Computed values

MgZnSe2 (P3m1), holes | r²SCAN + SOC | Seebeck coefficient S at T = 600 K and doping concentration 1e+18 cm⁻³: 664 uV/K | Seebeck coefficient S at T = 600 K and doping concentration 1e+19 cm⁻³: 466 uV/K | Seebeck coefficient S at T = 600 K and doping concentration 1e+20 cm⁻³: 272 uV/K | Seebeck coefficient S at T = 600 K and doping concentration 1e+21 cm⁻³: 108 uV/K
Ba2(NO3)(OH)3 (P-62m), hole transport | HSE06 + SOC | Seebeck coefficient S at T = 600 K and doping concentration 1e+18 cm⁻³: 734 uV/K | Seebeck coefficient S at T = 600 K and doping concentration 1e+19 cm⁻³: 536 uV/K | Seebeck coefficient S at T = 600 K and doping concentration 1e+20 cm⁻³: 344 uV/K | Seebeck coefficient S at T = 600 K and doping concentration 1e+21 cm⁻³: 185 uV/K
Rb2PtTe2 (Immm), n-type conduction | HSE06 + SOC | Seebeck coefficient S at T = 600 K and doping concentration 1e+18 cm⁻³: -649 uV/K | Seebeck coefficient S at T = 600 K and doping concentration 1e+19 cm⁻³: -450 uV/K | Seebeck coefficient S at T = 600 K and doping concentration 1e+20 cm⁻³: -254 uV/K | Seebeck coefficient S at T = 600 K and doping concentration 1e+21 cm⁻³: -74 uV/K
CdBeSe2 (Pna21), hole transport | r²SCAN + SOC | Seebeck coefficient S at T = 600 K and doping concentration 1e+18 cm⁻³: 596 uV/K | Seebeck coefficient S at T = 600 K and doping concentration 1e+19 cm⁻³: 400 uV/K | Seebeck coefficient S at T = 600 K and doping concentration 1e+20 cm⁻³: 217 uV/K | Seebeck coefficient S at T = 600 K and doping concentration 1e+21 cm⁻³: 76 uV/K
BiInS2 (C2/c), hole transport | r²SCAN + SOC (remark: The undoped crystal's own electrons and holes change the coefficient by 10 μV/K or more up to 10²¹ per cm³ at 300 K, up to 10²¹ at 600 K and up to 10²¹ at 900 K, and the second set's often at heavier doping and lower temperature too. Those values, of which some even have their sign reversed, hang on the overlap, and on giving electrons and holes the same relaxation time. r2SCAN can close a real gap. HSE06 gives these bands no gap) | Seebeck coefficient S at T = 600 K and doping concentration 1e+18 cm⁻³: -3 uV/K | Seebeck coefficient S at T = 600 K and doping concentration 1e+19 cm⁻³: -3 uV/K | Seebeck coefficient S at T = 600 K and doping concentration 1e+20 cm⁻³: -3 uV/K
RbPaF6 (Cmme), hole transport | r²SCAN + SOC (remark: The holes are so heavy that they may hop rather than move in bands, which the calculation assumes) | Seebeck coefficient S at T = 600 K and doping concentration 1e+18 cm⁻³: 831 uV/K | Seebeck coefficient S at T = 600 K and doping concentration 1e+19 cm⁻³: 633 uV/K | Seebeck coefficient S at T = 600 K and doping concentration 1e+20 cm⁻³: 435 uV/K | Seebeck coefficient S at T = 600 K and doping concentration 1e+21 cm⁻³: 236 uV/K
Li4Sr3Ge2N6 (C2/m), n-type conduction | r²SCAN + SOC | Seebeck coefficient S at T = 600 K and doping concentration 1e+18 cm⁻³: -543 uV/K | Seebeck coefficient S at T = 600 K and doping concentration 1e+19 cm⁻³: -352 uV/K | Seebeck coefficient S at T = 600 K and doping concentration 1e+20 cm⁻³: -200 uV/K | Seebeck coefficient S at T = 600 K and doping concentration 1e+21 cm⁻³: -76 uV/K
Nb2Ru3Ge2 (R3m), electrons | r²SCAN + SOC (remark: The undoped crystal's own electrons and holes change the coefficient by 10 μV/K or more up to 10¹⁸ per cm³ at 300 K, up to 10¹⁹ at 600 K and up to 10²⁰ at 900 K, and the second set's often at heavier doping and lower temperature too. Those values hang on the gap, and on giving electrons and holes the same relaxation time. HSE06 gives these bands a gap of 0.69 eV) | Seebeck coefficient S at T = 600 K and doping concentration 1e+18 cm⁻³: -130 uV/K | Seebeck coefficient S at T = 600 K and doping concentration 1e+19 cm⁻³: -242 uV/K | Seebeck coefficient S at T = 600 K and doping concentration 1e+20 cm⁻³: -160 uV/K | Seebeck coefficient S at T = 600 K and doping concentration 1e+21 cm⁻³: -43 uV/K